Calculated properties

VNi2Pt2 in C2/m by r2SCAN => quadrupole coupling size (Ni) 6.35 MHz, highest NQR line (Ni) 3.60 MHz
Sr3Ni4Ir2As6 in Immm by r2SCAN => formation energy -0.7 eV per atom